| Formula | Space group | Case | Theory | Result |
|---|---|---|---|---|
| RhCoNi4Al6 | Pmm2 | Zn substituting for Ni (site 4 of 4), 1 in 8 | r2SCAN+rVV10 | electronic density of states near the Fermi level (within about 0.4 eV) 0.379 states/eV per atom; near-EF spin polarization -5.15 %; total spin moment ms of the cell 2.174 Bohr magnetons; highest spin moment of any atom 1.004 Bohr magnetons |
| Al₉Cu₂Ir | P4/mmm, #123 | - | AM05 | electronic density of states near the Fermi level (within about 0.4 eV) 0.337 states/eV per atom |
| TaMoS3Te | P2/m | In substituting for Mo, 1 in 4 | r2SCAN+rVV10 | electronic density of states near the Fermi level (within about 0.4 eV) 0.419 states/eV per atom |
| GaPt₂Sc₂ | Immm, #71 | germanium-for-gallium substitution, site fraction 1/6 | r2SCAN meta-GGA | electronic density of states near the Fermi level (within about 0.4 eV) 0.610 states/eV per atom |
| Ni5InTe | P4/mmm | I substituting for Te, 1 in 4 | rev-vdW-DF2 | electronic density of states near the Fermi level (within about 0.4 eV) 0.693 states/eV per atom |
| ZrNbRu2 | P4/mmm | Ti substituting for Zr, 1 in 8 | DFT (PBEsol) | electronic density of states near the Fermi level (within about 0.4 eV) 0.965 states/eV per atom |
| NiFe₂B | I-4, #82 | uniaxial strain ∥ [100]: +4.5%, transverse dimensions constant | DFT (PBEsol) | electronic density of states near the Fermi level (within about 0.4 eV) 0.913 states/eV per atom; near-EF spin polarization -27.66 %; highest spin moment of any atom 2.111 Bohr magnetons; strain energy per atom 16.73 meV/atom; uniaxial stress σ (positive in tension) 12.46 GPa |
| InAuNb₃Hf | P1, #1 | - | BLYP | electronic density of states near the Fermi level (within about 0.4 eV) 0.792 states/eV per atom |
| TaZr₃Se₈ | R-3m, #166 | - | r2SCAN+D3(BJ) | electronic density of states near the Fermi level (within about 0.4 eV) 0.306 states/eV per atom |
| Rh₃WMg₂ | P4/mmm, #123 | neutral antisite tungsten on the magnesium sublattice, supercell of 24 atoms | optPBE-vdW | electronic density of states near the Fermi level (within about 0.4 eV) 0.532 states/eV per atom |
| Rh2PdAuNi4Ge4 | I4mm | - | SOGGA | electronic density of states near the Fermi level (within about 0.4 eV) 0.308 states/eV per atom |
| G-phase Al₁₆Co₇Ti₆ | - | iridium-for-cobalt substitution (site 1 of 2), site fraction 1/7 | r2SCAN meta-GGA | electronic density of states near the Fermi level (within about 0.4 eV) 0.707 states/eV per atom |